Calculated properties

| Formula | Symmetry | System | Method | Remark | Result | experiment |
|---|---|---|---|---|---|---|
| SnPdTe$_{3}$Se | No. 156 | biaxially strained by +1.5% in the (0001) plane | PBEsol+DMFT | - | Sommerfeld constant 5.676 mJ/(mol K²) | - |
| ScMgPd | No. 107 | - | DFT (r2SCAN) | - | energy above the convex hull 49 meV/atom; cohesive energy (E$_{coh}$) 3.85 eV/atom; DOS(E$_{F}$) 0.35 per eV per atom; unrenormalized Sommerfeld coefficient γ$_{0}$ 2.43 mJ/(mol K²); ρ 5.12 g/cc | - |
| BaCa$_{4}$Si$_{3}$ | No. 123 | - | DFT (r2SCAN) | - | energy above the convex hull 87 meV/atom; cohesive energy (E$_{coh}$) 3.52 eV/atom; DOS(E$_{F}$) 0.47 per eV per atom; unrenormalized Sommerfeld coefficient γ$_{0}$ 8.80 mJ/(mol K²); ρ 2.63 g/cc | - |
| CeRu2Si2 | I4/mmm | - | DFT (r2SCAN) | - | energy above the convex hull 0.0 meV/atom; cohesive energy (E$_{coh}$) 6.12 eV/atom; DOS(E$_{F}$) 0.64 per eV per atom; unrenormalized Sommerfeld coefficient γ$_{0}$ 7.50 mJ/(mol K²); ρ 7.72 g/cc | Sommerfeld coefficient = 360 mJ/(mol K²) (C/T extrapolated to 0 K) |
| Ba8Rh3RuO16 | I4/mmm | - | DFT (r2SCAN) | - | energy above the convex hull 0.0 meV/atom; cohesive energy (E$_{coh}$) 5.22 eV/atom; DOS(E$_{F}$) 0.28 per eV per atom; unrenormalized Sommerfeld coefficient γ$_{0}$ 18.5 mJ/(mol K²); ρ 6.84 g/cc | - |
| YIr$_{3}$Cu$_{2}$ | No. 191 | - | DFT (r2SCAN) | - | energy above the convex hull 107 meV/atom; cohesive energy (E$_{coh}$) 5.88 eV/atom; DOS(E$_{F}$) 0.60 per eV per atom; unrenormalized Sommerfeld coefficient γ$_{0}$ 8.52 mJ/(mol K²); ρ 13.63 g/cc; spin-orbit-corrected formation energy per atom -0.347 eV/atom | - |
| a-Zr–Hf–O (30 at.% Zr, 3.3 at.% Hf and 66.7 at.% O) | - | - | r2SCAN+rVV10 | a learned potential made the glass | vibrational entropy (300 K) 2.25 k_B per atom; ZPE 68.3 meV/atom | - |
| LaAu6 | C2/c | - | DFT (r2SCAN) | - | energy above the convex hull 0.0 meV/atom; cohesive energy (E$_{coh}$) 3.98 eV/atom; DOS(E$_{F}$) 0.35 per eV per atom; unrenormalized Sommerfeld coefficient γ$_{0}$ 5.81 mJ/(mol K²); ρ 15.58 g/cc; spin-orbit-corrected formation energy per atom -0.488 eV/atom | - |
| TaCrPt$_{6}$ | No. 123 | - | DFT (r2SCAN) | - | energy above the convex hull 0.0 meV/atom; cohesive energy (E$_{coh}$) 6.26 eV/atom; DOS(E$_{F}$) 0.62 per eV per atom; unrenormalized Sommerfeld coefficient γ$_{0}$ 11.60 mJ/(mol K²); ρ 19.03 g/cc; spin-orbit-corrected formation energy per atom -0.554 eV/atom | - |
| U$_{3}$Hf$_{2}$ZrN$_{6}$ | No. 12 | - | DFT (r2SCAN) | - | energy above the convex hull 1 meV/atom; cohesive energy (E$_{coh}$) 7.08 eV/atom; DOS(E$_{F}$) 0.35 per eV per atom; unrenormalized Sommerfeld coefficient γ$_{0}$ 10.0 mJ/(mol K²); ρ 13.09 g/cc; spin-orbit-corrected formation energy per atom -1.796 eV/atom | - |
| InGaF$_{6}$ | No. 148 | - | DFT (r2SCAN) | - | heat capacity at constant volume (50 K) 31.2 J/(mol K); heat capacity at constant volume (100 K) 79.2 J/(mol K); heat capacity at constant volume (200 K) 139.2 J/(mol K); heat capacity at constant volume (298 K) 165.6 J/(mol K); heat capacity at constant volume (600 K) 189.6 J/(mol K); heat capacity at constant volume (1000 K) 196.0 J/(mol K) | - |
| LaNiCuGa2 | P4/nmm | - | DFT (r2SCAN) | - | energy above the convex hull 17 meV/atom; cohesive energy (E$_{coh}$) 4.15 eV/atom; DOS(E$_{F}$) 0.71 per eV per atom; unrenormalized Sommerfeld coefficient γ$_{0}$ 8.40 mJ/(mol K²); ρ 7.46 g/cc | - |
| CaNiGa$_{4}$ | No. 63 | - | DFT (r2SCAN) | - | energy above the convex hull 42 meV/atom; cohesive energy (E$_{coh}$) 3.46 eV/atom; DOS(E$_{F}$) 0.31 per eV per atom; unrenormalized Sommerfeld coefficient γ$_{0}$ 4.38 mJ/(mol K²); ρ 6.10 g/cc | - |
| Ca$_{2}$PtIn$_{8}$ | No. 123 | - | DFT (r2SCAN) | - | energy above the convex hull 20 meV/atom; cohesive energy (E$_{coh}$) 3.11 eV/atom; DOS(E$_{F}$) 0.35 per eV per atom; unrenormalized Sommerfeld coefficient γ$_{0}$ 9.1 mJ/(mol K²); ρ 7.39 g/cc; spin-orbit-corrected formation energy per atom -0.472 eV/atom | - |
| Mg$_{11}$Pd$_{4}$In$_{9}$ | No. 65 | - | DFT (r2SCAN) | - | energy above the convex hull 6 meV/atom; cohesive energy (E$_{coh}$) 2.72 eV/atom; DOS(E$_{F}$) 0.29 per eV per atom; unrenormalized Sommerfeld coefficient γ$_{0}$ 16.3 mJ/(mol K²); ρ 5.85 g/cc | - |
| Zr$_{2}$MoSb | No. 123 | - | PBEsol+DMFT | - | Sommerfeld constant 6.056 mJ/(mol K²) | - |